With r2SCAN+U and HSE06, we obtain for FeCaO2Cl in C2/m a wavenumber ν̃ of the most intense IR line of 393 cm^-1, an infrared intensity I_IR of the strongest IR-active phonon of 903 km/mol, a total IR intensity of 3018 km/mol and a frequency of the highest polar LO mode of 671 cm^-1.
Calculations on YEuLiSe3 in C2/m with DFT (r2SCAN) yield a cell volume per atom of 24.9 Å³ per atom.
Calculations on ZnBa2SbP in P21/m (temp. 300 K) with r2SCAN+rVV10 yield a lattice heat conductivity of 1.8 W/mK, a k_L (no isotope scattering) of 1.9 W/mK, a lattice thermal conductivity at a grain size of 100 nm of 1.4 W/mK, a phonon thermal diffusivity D_ph of 1.5 mm²/s, a C_V of 1.19 MJ/(m³ K) and a specific-heat-weighted anharmonic phonon linewidth in percent of frequency of 1.6.
Calculations on SrMg4ZnIn2 in R-3m with DFT (r2SCAN) yield an Im ε_inter at ħω = 3 eV of 7.3 and an Im ε_inter at ħω = 5 eV of 1.7.
Calculations on substitutional N on the O site in Y6SeO12 in R-3 (18f lattice site located at 0.04, 0.18, 0.89) with r2SCAN with HSE06 band edges yield a zero-phonon line for hole capture in charge state -1 of 2.14 eV, an E_rel (h⁺ capture at q = -1) of 1.02 eV, an average phonon energy ⟨ħω⟩ for hole trapping at a defect of charge -1 of 52 meV, a lower bound on the Huang–Rhys factor S for hole capture in charge state -1 of 19.6, a ΔE_b (classical, nonradiative hole capture, q = -1) of 0.31 eV and a peak emission energy E_em for hole capture at charge -1 (if radiative) of 1.12 eV.
With DFT (r2SCAN), we obtain for Al2Au3Sr in Pnma a cell volume per atom of 20.9 Å³ per atom.
With DFT (r2SCAN), we obtain for Zn2Ba2B6O13 in P-1 an electron DOS effective mass of 0.61 m_0, a 300 K effective density of conduction-band states N_C of 1.2e+19 cm^-3, an energy of the next conduction band above the lowest one of 0.83 eV, a valence-band hole effective mass of 6.7 m_0, a valence-band density-of-states effective mass of 5.2 m_0 and an effective density of states in the valence band at 300 K of 2.9e+20 cm^-3.
With DFT (r2SCAN), we obtain for a LiGe(211) slab in P4/mmm a surface energy of 0.57 J/m².
With GFN1-xTB (tight binding), we obtain for Sn3Si2Ge in Imm2 a lowest ω_opt(Γ) (< 0 if imaginary) of 24.12 cm^-1.
Calculations on RhSc3 in Pnma with DFT (r2SCAN) yield a wavelength of the reflectance dip of 460 nm and a minimum reflectance of the dip of 42 %.
With DFT (r2SCAN), we obtain for PaRb2O4 in I4/mmm a reflectance (λ = 450 nm) of 13 %, a reflectance (λ = 550 nm) of 17 %, a reflectance (λ = 633 nm) of 12 % and a reflectance (λ = 650 nm) of 12 %.
Calculations on ZrCuGeSi in P4/nmm with SevenNet-l3i5 (machine-learned potential) yield a cell volume per atom of 16.1 Å³ per atom.
With DFT (r2SCAN), we obtain for RhV2C in R-3m a second-order elastic constant C11 of 458 GPa, a second-order elastic constant C12 of 153 GPa, a second-order elastic constant C13 of 150 GPa, a second-order elastic constant C33 of 486 GPa, a second-order elastic constant C44 of 81.8 GPa and a second-order elastic constant C14 of 42.4 GPa.
Calculations on a neutral As vacancy in YScAsSe in R3m (28-atom cell, from the pure elements) with rVV10 (remark: doubtful: it includes the strain energy of another functional's geometry) yield an E_f of 3.53 eV.
With DFT (r2SCAN), we obtain for ordered CoPdAs0.5P0.5 in P4mm a plasma frequency ω_p of 2.53 eV, a Fermi velocity v_F (rms) of 3.92 ×10⁵ m/s, a figure of merit ρ_0λ of 33.6 ×10⁻¹⁶ Ω m², a plasma frequency along the direction where it is lowest of 2.47 eV, a Drude plasma energy (maximum over directions) of 2.57 eV and a ρ × λ (best axis) of 31.8 ×10⁻¹⁶ Ω m².
Calculations on a neutral Cs interstitial in Cs2PdAuO4 in Amm2 (32-atom cell, from the pure elements) with hybrid DFT (HSE06) (remark: doubtful: it includes the strain energy of another functional's geometry) yield an E_f of -2.15 eV.